Computed values

r²SCAN gives Nb3Y11O24(-112) surface (P1) (outermost layer O, subsurface 3 O, from the bulk band edges) a surface ionization potential (IP) of 6.46 eV.

r²SCAN gives TlLuS2(11-20) surface (R-3m) (slab thickness = 5.8 Å) a surface ionization potential (IP) of 4.48 eV.

r2SCAN+U predicts that CrSbP2O8(001) surface (P21/m) (outermost layer O, subsurface P, from the bulk band edges) has a surface ionization potential (IP) of 9.87 eV.

r2SCAN+rVV10 gives Ca4NaKRb2I12(001) surface (C2/m) a surface ionization potential (IP) of 4.88 eV.

HISS predicts that a sheet of B7N4P3 (Cm) (1 layer) has a surface ionization potential (IP) of 5.15 eV.

r²SCAN gives the (11-20) surface of Sr3(BO3)P (P63/mmc) a surface ionization potential (IP) of 3.31 eV.

r2SCAN+rVV10 gives CdMgTe2(101) surface (Pm) (outermost layer MgTe (out of CdMgTe2), subsurface CdMgTe2, from the bulk band edges) a surface ionization potential (IP) of 5.03 eV.

GGA-PBEsol predicts that Ge2Si(100) surface (P21) (H-terminated 11.7 Å slab) has a surface ionization potential (IP) of 4.91 eV.

r²SCAN predicts that the (001) surface of RbBS3 (P21/c) (5.6 Å film) has a surface ionization potential (IP) of 4.93 eV.

HSE predicts that Ga4MnMgSe8(110) surface (P-4) (outermost layer half a plane of Ga2Se4, subsurface MgMnGa2Se4, from the bulk band edges) has a surface ionization potential (IP) of 7.09 eV.

r²SCAN gives MgCa2O3(10-11) surface (P-3m1) (outermost layer half a plane of O, subsurface Ca, O and Mg, from the bulk band edges) a surface ionization potential (IP) of 4.89 eV.

HSE gives Ca4As2S(100) surface (I-42d) (outermost layer half a plane of Ca, subsurface 2 S, from the bulk band edges) a surface ionization potential (IP) of 3.69 eV.

MS-B86bl gives an isolated sheet of SnZrS4 an ionization potential (IP) of 6.69 eV.

r2SCAN+rVV10 gives C10H14N2O8P2Zn2(20-1) surface (P21/c) (outermost layer H (out of C2H), subsurface O (out of CH2O2), H (out of HNO), P (out of CP), HO (out of ZnCH3O), ZnCH2 (out of ZnCH3O), C (out of CP), NO (out of HNO), CH2O (out of CH2O2), C2H, 2 C (out of C2H) and CH2O2, from the bulk band edges) a surface ionization potential (IP) of 6.85 eV.

HSE gives NaNpO5C(010) surface (Pmn21) (outermost layer NaO2, subsurface O, from the bulk band edges) a surface ionization potential (IP) of 5.47 eV.

HSE gives the (001) surface of VSiO3 (C2/c) (5.0 Å film) (remark: not the ground state) a surface ionization potential (IP) of 5.47 eV.